Calculated properties

According to DFT-PBE, η-Sn₄Au [Ccce, No. 68] has a conventional cell volume (20 atoms) of 533.6 Å³.
At the PET-OMAD-S (machine-learned potential) level, tetragonal Cu₃Nb [P4/mmm, No. 123] shows a conventional cell volume (4 atoms) of 51.87 Å³ and a volume per atom of 12.97 Å³.
According to r2SCAN+D3(BJ), CS2 [P42/mnm] has a conventional cell volume (6 atoms) of 159.8 Å³ and a volume per atom of 26.64 Å³.
According to r2SCAN+D3(BJ)-ATM, triclinic InNa₃I₅Cl [P1, No. 1] has a conventional cell volume of 350.1 Å³ and a number of formula units Z of 1.